First-principles data

When Sc6Ni2Ga [No. 71] is calculated with r2SCAN meta-GGA, the states at the Fermi level per eV per atom of its element (Sc 3d) is 0.84, the states at the Fermi level per eV per atom of its element (Ni 3d) is 0.33, the states at the Fermi level per eV per atom of its element (Ga 4s) is 0.013 and the states at the Fermi level per eV per atom of its element (Ga 4p) is 0.18.

We ran r2SCAN+U on MnPtIrO6 [P-31c] and found that its states at the Fermi level per eV per atom of its element (Mn 3d) is 0.33, its states at the Fermi level per eV per atom of its element (Pt 5d) is 0.33, its states at the Fermi level per eV per atom of its element (Ir 5d) is 0.46 and its states at the Fermi level per eV per atom of its element (O 2p) is 0.19.

We ran r2SCAN meta-GGA on Zr6Ti4Al3Sb3 [No. 189] and found that its states at the Fermi level per eV per atom of its element (Zr 4d) is 0.59, its states at the Fermi level per eV per atom of its element (Ti 3d) is 0.97, its states at the Fermi level per eV per atom of its element (Al 3p) is 0.085, its states at the Fermi level per eV per atom of its element (Sb 5s) is 0.004 and its states at the Fermi level per eV per atom of its element (Sb 5p) is 0.057.

We ran r2SCAN meta-GGA on V3AuN [No. 221] and found that its states at the Fermi level per eV per atom of its element (V 3d) is 1.03, its states at the Fermi level per eV per atom of its element (Au 5d) is 0.15 and its states at the Fermi level per eV per atom of its element (N 2p) is 0.16.

When TaVPt2 [No. 123] is calculated with r2SCAN meta-GGA, the states at the Fermi level per eV per atom of its element (Ta 5d) is 0.57, the states at the Fermi level per eV per atom of its element (V 3d) is 1.52 and the states at the Fermi level per eV per atom of its element (Pt 5d) is 0.21.

When Ta6W5Fe [Immm] is calculated with r2SCAN meta-GGA, the states at the Fermi level per eV per atom of its element (Ta 5d) is 0.33, the states at the Fermi level per eV per atom of its element (W 5d) is 0.51 and the states at the Fermi level per eV per atom of its element (Fe 3d) is 0.65.

We ran r2SCAN meta-GGA on BaSrZn2Si2 [P-3m1] and found that its states at the Fermi level per eV per atom of its element (Ba 5d) is 0.49, its states at the Fermi level per eV per atom of its element (Sr 4d) is 0.19, its states at the Fermi level per eV per atom of its element (Zn 3d) is 0.007 and its states at the Fermi level per eV per atom of its element (Si 3p) is 0.19.

We ran r2SCAN meta-GGA on Y4Pt2Zn [R-3m] and found that its states at the Fermi level per eV per atom of its element (Y 4d) is 0.64, its states at the Fermi level per eV per atom of its element (Pt 5d) is 0.11 and its states at the Fermi level per eV per atom of its element (Zn 3d) is 0.014.

When BaPdAl9 [No. 194] is calculated with r2SCAN meta-GGA, the states at the Fermi level per eV per atom of its element (Ba 5d) is 0.34, the states at the Fermi level per eV per atom of its element (Pd 4d) is 0.11 and the states at the Fermi level per eV per atom of its element (Al 3p) is 0.20.

We ran r2SCAN meta-GGA on AgPt2O6 [P-31m] and found that its states at the Fermi level per eV per atom of its element (Ag 4d) is 0.42, its states at the Fermi level per eV per atom of its element (Pt 5d) is 0.77 and its states at the Fermi level per eV per atom of its element (O 2p) is 0.54.

When Ti8C3N4 [No. 12] is calculated with r2SCAN meta-GGA, the states at the Fermi level per eV per atom of its element (Ti 3d) is 0.42, the states at the Fermi level per eV per atom of its element (C 2p) is 0.089 and the states at the Fermi level per eV per atom of its element (N 2p) is 0.055.

We ran r2SCAN meta-GGA on Sr2CuTiS5 [Cmc21] and found that its states at the Fermi level per eV per atom of its element (Sr 4d) is 0.046, its states at the Fermi level per eV per atom of its element (Cu 3d) is 0.86, its states at the Fermi level per eV per atom of its element (Ti 3d) is 0.23 and its states at the Fermi level per eV per atom of its element (S 3p) is 0.47.

When ordered Ga0.1875Al0.8125 [No. 38] is calculated with r2SCAN meta-GGA, the states at the Fermi level per eV per atom of its element (Ga 4s) is 0.13, the states at the Fermi level per eV per atom of its element (Ga 4p) is 0.23 and the states at the Fermi level per eV per atom of its element (Al 3p) is 0.24.

When Sc4RuIr2Sn [No. 166] is calculated with r2SCAN meta-GGA, the states at the Fermi level per eV per atom of its element (Sc 3d) is 0.18, the states at the Fermi level per eV per atom of its element (Ru 4d) is 0.32, the states at the Fermi level per eV per atom of its element (Ir 5d) is 0.33, the states at the Fermi level per eV per atom of its element (Sn 5s) is 0.059 and the states at the Fermi level per eV per atom of its element (Sn 5p) is 0.13.

When LaCoRh2B [No. 123] is calculated with r2SCAN meta-GGA, the states at the Fermi level per eV per atom of its element (La 5d) is 0.083, the states at the Fermi level per eV per atom of its element (La 4f) is 0.012, the states at the Fermi level per eV per atom of its element (Co 3d) is 0.60, the states at the Fermi level per eV per atom of its element (Rh 4d) is 0.25 and the states at the Fermi level per eV per atom of its element (B 2p) is 0.084.

We ran r2SCAN meta-GGA on K3Cu8S6 [No. 12] and found that its states at the Fermi level per eV per atom of its element (Cu 3d) is 0.33 and its states at the Fermi level per eV per atom of its element (S 3p) is 0.49.

When Mn3Pd5Sn2 [No. 166] is calculated with r2SCAN meta-GGA, the states at the Fermi level per eV per atom of its element (Mn 3d) is 0.28, the states at the Fermi level per eV per atom of its element (Pd 4d) is 0.23, the states at the Fermi level per eV per atom of its element (Sn 5s) is 0.071 and the states at the Fermi level per eV per atom of its element (Sn 5p) is 0.53.

We ran r2SCAN meta-GGA on ScFe6In6 [No. 71] and found that its states at the Fermi level per eV per atom of its element (Sc 3d) is 0.88, its states at the Fermi level per eV per atom of its element (Fe 3d) is 0.79, its states at the Fermi level per eV per atom of its element (In 5s) is 0.034 and its states at the Fermi level per eV per atom of its element (In 5p) is 0.24.

When Mg2Pd4Pt2P [No. 139] is calculated with r2SCAN meta-GGA, the states at the Fermi level per eV per atom of its element (Pd 4d) is 0.30, the states at the Fermi level per eV per atom of its element (Pt 5d) is 0.34 and the states at the Fermi level per eV per atom of its element (P 3p) is 0.48.

When Rh3PdSi2 [Pmc21] is calculated with r2SCAN meta-GGA, the states at the Fermi level per eV per atom of its element (Rh 4d) is 0.76, the states at the Fermi level per eV per atom of its element (Pd 4d) is 0.34 and the states at the Fermi level per eV per atom of its element (Si 3p) is 0.24.

We ran r2SCAN meta-GGA on Hf3AuIn2 [No. 123] and found that its states at the Fermi level per eV per atom of its element (Hf 5d) is 0.85, its states at the Fermi level per eV per atom of its element (Au 5d) is 0.12, its states at the Fermi level per eV per atom of its element (In 5s) is 0.013 and its states at the Fermi level per eV per atom of its element (In 5p) is 0.14.

We ran r2SCAN+rVV10 on Y5GeTe5 [No. 12] and found that its states at the Fermi level per eV per atom of its element (Y 4d) is 0.41, its states at the Fermi level per eV per atom of its element (Ge 4s) is 0.001, its states at the Fermi level per eV per atom of its element (Ge 4p) is 0.070, its states at the Fermi level per eV per atom of its element (Te 5s) is 0.001 and its states at the Fermi level per eV per atom of its element (Te 5p) is 0.040.

We ran r2SCAN meta-GGA on Ca2Ru2B2C [No. 12] and found that its states at the Fermi level per eV per atom of its element (Ca 3d) is 0.45, its states at the Fermi level per eV per atom of its element (Ru 4d) is 0.83, its states at the Fermi level per eV per atom of its element (B 2p) is 0.35 and its states at the Fermi level per eV per atom of its element (C 2p) is 0.26.

When Pd9Si2Sb [P4/mmm] is calculated with r2SCAN meta-GGA, the states at the Fermi level per eV per atom of its element (Pd 4d) is 0.22, the states at the Fermi level per eV per atom of its element (Si 3p) is 0.26, the states at the Fermi level per eV per atom of its element (Sb 5s) is 0.054 and the states at the Fermi level per eV per atom of its element (Sb 5p) is 0.55.

When In4Ga3Sn [No. 7] is calculated with r2SCAN meta-GGA, the states at the Fermi level per eV per atom of its element (In 5s) is 0.11, the states at the Fermi level per eV per atom of its element (In 5p) is 0.30, the states at the Fermi level per eV per atom of its element (Ga 4s) is 0.085, the states at the Fermi level per eV per atom of its element (Ga 4p) is 0.30, the states at the Fermi level per eV per atom of its element (Sn 5s) is 0.096 and the states at the Fermi level per eV per atom of its element (Sn 5p) is 0.36.

We ran r2SCAN meta-GGA on MnNiPtZn [No. 119] and found that its states at the Fermi level per eV per atom of its element (Mn 3d) is 0.13, its states at the Fermi level per eV per atom of its element (Ni 3d) is 0.17, its states at the Fermi level per eV per atom of its element (Pt 5d) is 0.077 and its states at the Fermi level per eV per atom of its element (Zn 3d) is 0.005.

When Np2Be4AlSi3 [P-4m2] is calculated with r2SCAN meta-GGA, the states at the Fermi level per eV per atom of its element (Np 6d) is 0.28, the states at the Fermi level per eV per atom of its element (Np 5f) is 0.63, the states at the Fermi level per eV per atom of its element (Al 3p) is 0.13 and the states at the Fermi level per eV per atom of its element (Si 3p) is 0.089.

We ran r2SCAN meta-GGA on La2Ge3Si [Imm2] and found that its states at the Fermi level per eV per atom of its element (La 5d) is 0.45, its states at the Fermi level per eV per atom of its element (La 4f) is 0.13, its states at the Fermi level per eV per atom of its element (Ge 4s) is 0.084, its states at the Fermi level per eV per atom of its element (Ge 4p) is 0.24 and its states at the Fermi level per eV per atom of its element (Si 3p) is 0.23.

We ran r2SCAN meta-GGA on Sr5CaZn6 [No. 65] and found that its states at the Fermi level per eV per atom of its element (Sr 4d) is 0.81, its states at the Fermi level per eV per atom of its element (Ca 3d) is 0.55 and its states at the Fermi level per eV per atom of its element (Zn 3d) is 0.005.

We ran r2SCAN meta-GGA on MgZrRh2 [No. 123] and found that its states at the Fermi level per eV per atom of its element (Zr 4d) is 0.20 and its states at the Fermi level per eV per atom of its element (Rh 4d) is 0.10.

When ScCo4Al3 [No. 123] is calculated with r2SCAN meta-GGA, the states at the Fermi level per eV per atom of its element (Sc 3d) is 0.18, the states at the Fermi level per eV per atom of its element (Co 3d) is 0.20 and the states at the Fermi level per eV per atom of its element (Al 3p) is 0.091.

We ran r2SCAN meta-GGA on Hf7P4 [C2/m] and found that its states at the Fermi level per eV per atom of its element (Hf 5d) is 0.59 and its states at the Fermi level per eV per atom of its element (P 3p) is 0.064.